{"formula": "intermetallic GdAl₂", "sg": "Fd-3m, no. 227", "xc": "r2SCAN", "hull distance [meV atom⁻¹]": 0.0, "E_coh per atom [eV atom⁻¹]": 4.30, "total density of states (TDOS) at E_F [per eV per atom]": 0.34, "bare Sommerfeld coefficient [mJ/(mol K²)]": 2.40, "crystallographic density D_x [g/cm^3]": 5.72, "experiment": "density 5.689 g/cm³ (X-ray density)"}
{"formula": "intermetallic Ti₂FeCo₃", "sg": "R-3m, no. 166", "xc": "r2SCAN", "hull distance [meV atom⁻¹]": 109, "E_coh per atom [eV atom⁻¹]": 4.94, "total density of states (TDOS) at E_F [per eV per atom]": 0.94, "bare Sommerfeld coefficient [mJ/(mol K²)]": 13.32, "crystallographic density D_x [g/cm^3]": 7.15}
{"formula": "intermetallic SrLa₅Mg₄", "sg": "P4/mmm, no. 123", "xc": "r2SCAN", "hull distance [meV atom⁻¹]": 34, "E_coh per atom [eV atom⁻¹]": 2.90, "total density of states (TDOS) at E_F [per eV per atom]": 0.80, "bare Sommerfeld coefficient [mJ/(mol K²)]": 18.8, "crystallographic density D_x [g/cm^3]": 4.22}
{"formula": "zirconium iron silicide Zr₂FeSi", "sg": "Amm2, no. 38", "xc": "r2SCAN", "hull distance [meV atom⁻¹]": 136, "E_coh per atom [eV atom⁻¹]": 5.70, "total density of states (TDOS) at E_F [per eV per atom]": 0.56, "bare Sommerfeld coefficient [mJ/(mol K²)]": 5.24, "crystallographic density D_x [g/cm^3]": 6.22}
{"formula": "strontium calcium yttrium telluride Sr₂CaYTe₄", "sg": "P2/m, no. 10", "xc": "r2SCAN+rVV10", "hull distance [meV atom⁻¹]": 28, "E_coh per atom [eV atom⁻¹]": 4.43, "total density of states (TDOS) at E_F [per eV per atom]": 0.29, "bare Sommerfeld coefficient [mJ/(mol K²)]": 5.44, "crystallographic density D_x [g/cm^3]": 5.10, "DFT+SOC formation energy [eV atom⁻¹]": -1.860}
{"formula": "lanthanum iridium gallium nitride LaIrGaN", "sg": "P4/nmm, no. 129", "xc": "r2SCAN", "hull distance [meV atom⁻¹]": 36, "E_coh per atom [eV atom⁻¹]": 5.64, "total density of states (TDOS) at E_F [per eV per atom]": 0.34, "bare Sommerfeld coefficient [mJ/(mol K²)]": 3.16, "crystallographic density D_x [g/cm^3]": 9.85, "DFT+SOC formation energy [eV atom⁻¹]": -0.971}
{"formula": "Nb3MoCo2", "sg": "Fmm2", "xc": "r2SCAN", "hull distance [meV atom⁻¹]": 85, "E_coh per atom [eV atom⁻¹]": 5.77, "total density of states (TDOS) at E_F [per eV per atom]": 0.80, "bare Sommerfeld coefficient [mJ/(mol K²)]": 11.28, "crystallographic density D_x [g/cm^3]": 9.10}
{"formula": "intermetallic CrNiPd₃", "sg": "C2/c, no. 15", "xc": "r2SCAN", "hull distance [meV atom⁻¹]": 72, "E_coh per atom [eV atom⁻¹]": 4.14, "total density of states (TDOS) at E_F [per eV per atom]": 1.01, "bare Sommerfeld coefficient [mJ/(mol K²)]": 11.95, "crystallographic density D_x [g/cm^3]": 10.18}
{"formula": "intermetallic Zr₄CoSn", "sg": "P4/mcc, no. 124", "xc": "r2SCAN", "hull distance [meV atom⁻¹]": 88, "E_coh per atom [eV atom⁻¹]": 5.42, "total density of states (TDOS) at E_F [per eV per atom]": 0.87, "bare Sommerfeld coefficient [mJ/(mol K²)]": 12.30, "crystallographic density D_x [g/cm^3]": 7.19, "DFT+SOC formation energy [eV atom⁻¹]": -0.301}
{"formula": "intermetallic VFe₃", "sg": "Fm-3m, no. 225", "xc": "r2SCAN", "hull distance [meV atom⁻¹]": 12, "E_coh per atom [eV atom⁻¹]": 4.77, "total density of states (TDOS) at E_F [per eV per atom]": 0.49, "bare Sommerfeld coefficient [mJ/(mol K²)]": 4.64, "crystallographic density D_x [g/cm^3]": 7.50}
{"formula": "MnV3Se8", "sg": "P63mc", "xc": "r2SCAN", "hull distance [meV atom⁻¹]": 57, "E_coh per atom [eV atom⁻¹]": 3.87, "total density of states (TDOS) at E_F [per eV per atom]": 0.24, "bare Sommerfeld coefficient [mJ/(mol K²)]": 6.8, "crystallographic density D_x [g/cm^3]": 5.43}
{"formula": "barium palladium zinc boride Ba₂Pd₆ZnB", "sg": "R-3m, no. 166", "xc": "r2SCAN", "hull distance [meV atom⁻¹]": 44, "E_coh per atom [eV atom⁻¹]": 4.18, "total density of states (TDOS) at E_F [per eV per atom]": 0.31, "bare Sommerfeld coefficient [mJ/(mol K²)]": 7.4, "crystallographic density D_x [g/cm^3]": 8.44}